Simulation summary

- LaTiO2S in P4/mmm: SevenNet-l3i5 (machine-learned potential) volume of the conventional unit cell 75.38 Å³, number of formula units Z 1, volume per atom 15.08 Å³
- K8Se3S in Pm-3m, #221: PET-OMat-S+D3(BJ) (machine-learned potential) volume of the conventional unit cell 429.6 Å³, number of formula units Z 1
- K3TlF4 in Pm-3m, #221: LDA volume of the conventional unit cell 144.0 Å³, number of atoms in the cell 8
- wurtzite-kesterite silver zinc tin sulfide: HISS+SOC volume of the conventional unit cell (16 atoms) 368.4 Å³, volume per atom 23.03 Å³
- HgAs2 in Pna21, #33: PBEsol volume of the conventional unit cell (Z = 4) 325.7 Å³, volume per atom 27.14 Å³
- BaTeBr in Immm, #71: HSE06 volume of the conventional unit cell (Z = 4) 480.3 Å³
- Na2ZnH4 in I-4, #82: r2SCAN volume of the conventional unit cell (Z = 2) 217.6 Å³
- ZrSeCl2 in Pnma, #62: r2SCAN volume of the conventional unit cell (16 atoms) 468.8 Å³
- Sn2Si3Ge3 in Cm, #8: HSE06 volume of the conventional unit cell 391.2 Å³, number of formula units Z 2, volume per atom 24.45 Å³
- ZnGe3AsF in Imma, #74: r2SCAN volume of the conventional unit cell (Z = 4) 492.7 Å³
- NaCuCl2 in R-3m, #166: r2SCAN volume of the conventional unit cell (hexagonal axes) 313.6 Å³, number of formula units Z 3
- Ti3V2C5 in C2/m, #12: PET-OMAD-S (machine-learned potential) volume of the conventional unit cell 187.7 Å³, number of formula units Z 2, volume per atom 9.384 Å³
- LaIrSi3 in I4mm: SevenNet-0 (machine-learned potential) volume of the conventional unit cell 183.7 Å³, number of atoms in the cell 10, volume per atom 18.37 Å³
- Ga2Al4InP7 in Cm, #8: HSE06 volume of the conventional unit cell (28 atoms) 592.3 Å³, volume per atom 21.15 Å³
- aluminum nitride (AlN) in F-43m, #216: PBE volume of the conventional unit cell (8 atoms) 85.53 Å³
- EuB4O6F2 in P-3, #147: r2SCAN volume of the conventional unit cell 134.4 Å³, number of formula units Z 1